DFT results

Bi<sub>2</sub>OCl<sub>2</sub>F<sub>2</sub> (space group R-3m, no. 166) | a learned potential, on a structure that the potential relaxed and DFT didn't | V<sub>MLIP</sub> (MLIP-relaxed geometry, not DFT-relaxed) 21.22 Å³/atom | ΔE<sub>f</sub> with both energy and relaxation from an ML potential instead of DFT -1.453 eV/atom | machine-learned force field energy above the hull of competing phases (MLFF-optimised geometry, not optimised by DFT) 201 meV per atom